* CoFe$_8$ (I4/mmm): PBEsol net magnetic moment 20.03 μB/formula unit